Calculated properties

Rb3MnCl5 (space group I4/mcm) (on the lattice of Cs3MnCl5) was studied in r2SCAN meta-GGA, where its K_0 equals 7 GPa.

GaInN₄Sc₂ (space group C2/m, monoclinic) was studied in PET-OMat-S (machine-learned potential), where its enthalpy of formation equals -0.87 eV per atom.

Within r2SCAN+rVV10, C₂H₅ClN₆PbS (space group P2₁/c, monoclinic) is found to have a band gap pressure coefficient of 0.1 meV/GPa, a calculated volume deformation potential of the band gap a_V of 0.00 eV, a calculated rate of change of the minimum vertical gap with the natural logarithm of volume of -0.03 eV and a bulk modulus B of 25.1 GPa.

B₄Ti₃ (space group Immm, orthorhombic) was studied in SOGGA, where its average volume per atom equals 9.5 Å3/atom.

Within r2SCAN shifted to the HSE06 gap, AmCm₃(PO₄)₄ (space group Cm, monoclinic) is found to have a direct optical absorption onset E_onset at 1 μm⁻¹ of 5.06 eV, a calculated E_onset − E_g of 1.50 eV, a direct optical absorption onset E_onset at 10 μm⁻¹ of 7.72 eV, a 589 nm absorption coefficient due to k-conserving transitions of 0.00 per μm and a maximum theoretical PV efficiency for a 0.5-micrometer-thick absorber (direct absorption only) of 0.1 %.

Within r2SCAN+rVV10, BrRhSe (space group C2/m, monoclinic) is found to have a Rh 4d orbital occupancy per atom of 8.0, a Rh 4d-band center vs. VBM (occupied states) of -2.37 eV, a Se 4p orbital occupancy per atom of 4.1, a Se 4p-band center vs. VBM (occupied states) of -3.47 eV, a Br 4p orbital occupancy per atom of 5.3 and a Br 4p-band center vs. VBM (occupied states) of -3.71 eV.

P63/m Si3N4(10-10) on Cmcm SnSe(010) was studied in r2SCAN+rVV10, where its interfacial work of separation equals 1.25 J/m², its minimum distance across the interface d_min equals 2.23 Å and its interface dipole (ID) equals 2.43 eV.

Within r2SCAN+rVV10, CrPSe2S2 (space group C2/m) is found to have an effective mass of electrons of 0.89 m_e.

Within r2SCAN+rVV10, pentatungsten trisilicide (100) [I4/mcm]/scandium oxide (100) [Ia-3] is found to have a minimum distance across the interface d_min of 1.91 Å and an interface dipole (ID) of 2.46 eV.

Within r2SCAN+U, FrMnMo2O8 (space group C2/m) is found to have a m_e* along b of 18 m_e and a m_e* at 6° from a of 32 m_e.

Within time-dependent r2SCAN, AgCaZn (space group C2/m, monoclinic) is found to have a main peak position of the TDDFT energy-loss function of 11.7 eV.

Within r2SCAN meta-GGA, silver nitrate (space group R3c, rhombohedral) is found to have a max. thickness-shear k² of 10.6 %, a maximum clamped-film piezoelectric constant e_31,f of 0.46 C m⁻² and a maximum energy harvesting figure of merit of 3.2 GPa.

A neutral Ga-on-Al antisite defect (Ga_Al) in AlGaMg₃N₄ (space group Cc, monoclinic) (36-atom cell, from the pure elements) was studied in SCAN+rVV10 (remark: doubtful: it includes the strain energy of another functional's geometry), where its formation enthalpy equals 2.19 eV.

Cl₆In₂Zr (space group P-31m, trigonal) was studied in rev-vdW-DF2 (remark: without LO-TO splitting), where its top zone-centre optical mode equals 300 1/cm.

KTlSn2Br6 (space group R3) was studied in r2SCAN meta-GGA (remark: doubtful: it relaxed to a cell whose proportions differ from the given one's by over 8%), where its longitudinal sound velocity v_l (polycrystalline) equals 1.560 km/s, its polycrystalline transverse sound velocity equals 0.718 km/s and its θ_D from the mean sound velocity equals 71.24 K.

Ni2Al3 (space group I4/mmm) was studied in LAK, where its density of states N(E) averaged over approximately E_F ± 0.4 eV equals 0.269 states/eV per atom.

Measurements on BeSiN2 (wurtzite, P63mc) find a density of 3.24 g/cm³ (calculated from lattice parameters, X-ray). Within r2SCAN meta-GGA, beryllium silicon nitride (space group P3m1, trigonal) is found to have a ρ of 3.209 g/cm^3, a ⟨d_NN⟩ of 1.718 Å, a unit-cell parameter a of 2.878 Å, a c-axis lattice parameter of 4.697 Å and a d_min(Be–any atom) of 1.734 Å.

Within r2SCAN meta-GGA, YTi4Co5 (space group P4/mmm) is found to have a C11 of 242 GPa, a C12 of 80.6 GPa, a C13 of 87.6 GPa, a C33 of 250 GPa, a C44 of 71.4 GPa and a C66 of 81.9 GPa.

Al₃BeC₈Zr₆ (space group Pm, monoclinic) was studied in r2SCAN+rVV10, where its width of the photon-energy range with indefinite permittivity equals 0.70 eV, its chroma C* equals 17, its L* equals 62, its a* equals 17, its b* equals 0.0 and its smallest eigenvalue of the plasma frequency tensor equals 1.81 eV.

Hg₃S₂Cl₂ (100) [I2₁3]/ScNiBi (100) [F-43m] was studied in r2SCAN+rVV10, where its interfacial work of separation equals 1.77 J/m², its minimum distance across the interface d_min equals 2.32 Å and its interface dipole (ID) equals 0.98 eV.

A self-trapped hole in BiPS4 (space group Ibca) was studied in r2SCAN+rVV10, where its self-trapping energy equals 0.22 eV, its energy level above the valence band maximum equals 1.02 eV and its lattice deformation energy equals 0.80 eV.

Within GGA-PBEsol, Co₃Hf₂Ni₄ (space group C2/m, monoclinic) is found to have a density of states N(E) averaged over approximately E_F ± 0.2 eV of 0.923 states/eV per atom, a spin polarization around the Fermi energy of -21.31 % and a maximum atom-resolved spin moment of 0.892 μB.

CoO₄Te (space group I4₁md, tetragonal) was studied in r2SCAN+U, where its total magnetic moment per atom equals 0.00 μ_B/atom.

Within r2SCAN meta-GGA, SrCrNiAs2 (space group I-4m2) is found to have a mean Bader effective charge Q_B of Sr of 1.44 e, a mean Bader effective charge Q_B of Cr of 0.87 e, a mean Bader effective charge Q_B of Ni of -0.02 e and a mean Bader effective charge Q_B of As of -1.14 e.

Within r2SCAN meta-GGA, CrS₂Tl (space group P2₁/m, monoclinic) is found to have a mean Bader effective charge Q_B of Tl of 0.55 e, a mean Bader effective charge Q_B of Cr of 1.41 e and a mean Bader effective charge Q_B of S of -0.98 e.

Within r2SCAN meta-GGA, CaO₅Te₂ (space group P2₁/c, monoclinic) (at 300 K) is found to have a phonon frequency at 50% of cumulative κ_lat (grain size 100 nm) of 36 1/cm and a phonon frequency at 90% of cumulative κ_lat (grain size 100 nm) of 224 1/cm.

LaSb₃ (space group Pm-3m, cubic) was studied in r2SCAN+rVV10, where its lightness in the CIE L*a*b* color space equals 85, its CIELAB a* equals -2, its CIELAB yellow-blue coordinate b* equals 4 and its CIELAB chroma equals 4.

AsLa₄PSb₂ (space group P2/m, monoclinic) (+1% uniaxial strain along [001]) was studied in GGA-PBEsol, where its min. optical phonon freq. at Γ (imag. as negative) equals 68.23 1/cm.

Within r2SCAN meta-GGA, CaCu₂S₄Sn (space group I-42m, tetragonal) is found to have a V_zz(Ca) of 1.86 ×10²¹ V/m², a quadrupole asymmetry parameter for calcium of 0.00, a magnitude of the Ca quadrupole coupling constant of 1.83 MHz, a highest-frequency Ca NQR line of 0.393 MHz, a V_zz(Cu) of 1.92 ×10²¹ V/m² and a quadrupole asymmetry parameter for copper of 0.00.

Within r2SCAN+rVV10, gold (110) [Fm-3m]/manganese bismuth (10-10) [P6₃/mmc] is found to have an interfacial work of separation of 1.80 J/m², a minimum distance across the interface d_min of 2.65 Å and a work function difference (Au minus MnBi) of 0.490 eV.

Within HSE06 hybrid DFT, Hg₃MgTe₄ (space group P-43m, cubic) is found to have a calculated energy band gap of 0.71 eV.

niobium carbide deposited on InAlAs₂ (110) was studied in r2SCAN meta-GGA, where its specific interface energy γ_i equals 0.79 J/m².